Calculated properties

compound  space group  theory  result
AsTeCl  P3c1  r²SCAN+rVV10  unit-cell volume 1181 Å³; number of formula units Z 14
GaO  #58  r²SCAN  unit-cell volume 123.5 Å³; number of atoms in the cell 8
rhombohedral Sb  R-3m  PW91  unit-cell volume (hexagonal axes) 192.7 Å³; number of atoms in the cell 6
AlCuPt<sub>2</sub>  #47  HSE06  unit-cell volume (Z = 1) 55.07 Å³
Zn<sub>4</sub>CdSeS<sub>3</sub>Te  #5  SevenNet-l3i5 (machine-learned potential)  unit-cell volume 949.9 Å³; number of formula units Z 4
Sn<sub>29</sub>Ni<sub>16</sub>La<sub>12</sub>Sr<sub>4</sub>Sb<sub>3</sub>  #35  r²SCAN  unit-cell volume 3044 Å³; number of atoms in the cell 128
Ca5Au2Ge  I4/mcm  r²SCAN  unit-cell volume 888.0 Å³; number of formula units Z 4; volume per atom 27.75 Å³
CuY<sub>2</sub>LiSe<sub>4</sub>  #14  r²SCAN  unit-cell volume (32 atoms) 771.5 Å³
Li<sub>4</sub>Ag<sub>3</sub>NaS<sub>4</sub>  #215  LDA  unit-cell volume (Z = 1) 206.0 Å³
Mg<sub>3</sub>As<sub>2</sub>  #12  HSE06  unit-cell volume 652.2 Å³; number of formula units Z 6
MoTiCN  #156  PET-OMAD-S (machine-learned potential)  unit-cell volume 80.03 Å³; number of formula units Z 2; volume per atom 10.00 Å³
Nb<sub>15</sub>LiN<sub>16</sub>  #42  r²SCAN  unit-cell volume (128 atoms) 1352 Å³; volume per atom 10.56 Å³